Computed values

When CoAg2Cl4 (I-42m) is calculated with r2SCAN+U+rVV10, the effective hole mass parallel to the ab plane is 1.6 m0 and the hole eff. mass (c direction) is 4.1 m0.
We ran r2SCAN meta-GGA on K2TaSbO6 (R3) and found that its bulk modulus B0 is 79 GPa.
We ran GGA-PBEsol on Mg2CaAs2O8 (P-3) (at the lattice parameters of CaMg2P2O8) (remark: without LO-TO splitting) and found that its highest phonon wavenumber at q = 0 (without LO–TO splitting) is 1037 cm⁻¹.
We ran GGA-PBEsol on CuAuCs4As2 (C2/m) (+1.5% strain along the [100] axis, no transverse cell relaxation) and found that its energy relative to the unstrained structure is 0.735 meV/atom and its uniaxial stress σ (positive in tension) is 0.455 GPa.
When a tetragonal chromium monoboride(001) slab (I4_1/amd) (spin-unpolarized) is calculated with GGA-PBEsol, the γ_surf is 3.67 J m-2.
We ran r2SCAN+rVV10 and r2SCAN on Mg2TeSe (P3m1) and found that its Fröhlich coupling constant α for electrons is 0.664, its polaronic binding energy of a conduction electron is 26 meV, its electron polaron effective mass is 0.25 m0, its hole polaron coupling constant (Froehlich alpha) is 1.48, its binding energy of the hole polaron is 58 meV and its hole-polaron mass m_pol is 1.7 m0.
When ordered AgTe0.5S1.5 (Cmc2_1) is calculated with r2SCAN+rVV10 (remark: has imaginary modes; without LO-TO splitting), the highest phonon wavenumber at q = 0 (without LO–TO splitting) is 347 cm⁻¹.
When In2ZnSr4 (R-3m) is calculated with r2SCAN meta-GGA, the calculated bandgap is 0.00 eV.